| Crystal | Symmetry | System | Method | Remark | Result |
|---|---|---|---|---|---|
| NiRbO₆I | #149 | - | PBEsol+U | doubtful | directionally averaged hole effective mass (harmonic mean) 3.941 m_0 |
| ScCuPbSe₂S | #63 | - | r2SCAN | - | energy above the ground-state hull 15 meV atom⁻¹; atomisation energy per atom 4.26 eV atom⁻¹; density 6.53 g/cm³; spin-orbit-corrected formation energy per atom -1.096 eV atom⁻¹ |
| ordered Rb₀.₅Na₀.₅TlBr₀.₅Cl₁.₅ | #6 | - | r2SCAN | doubtful | directionally averaged hole effective mass (harmonic mean) 1.305 m_0 |
| SbTeI | C2/m | - | r2SCAN+rVV10 | - | energy separation between the two highest valence bands 0.21 eV |
| LaBaSi₄N₇ | #186 | for T = 600 K | r2SCAN | - | a-axis lattice thermal conductivity 2.0 W/(m·K); κL along b 2.0 W/(m·K); c-axis phonon thermal conductivity kph 2.2 W/(m·K) |
| WSeS | #164 | - | r2SCAN+rVV10 | - | electron mass m* in the basal (ab) plane 0.57 m_0; me* along c 0.55 m_0 |
| LaCN₂F | #11 | - | r2SCAN | - | average volume per atom 13.5 Å³ per atom |
| Ca(100) on a Ge(100) substrate, fit 2 | - | - | r2SCAN+rVV10 | - | minimum interfacial distance 2.92 angstrom; interface dipole (ID) -1.28 eV |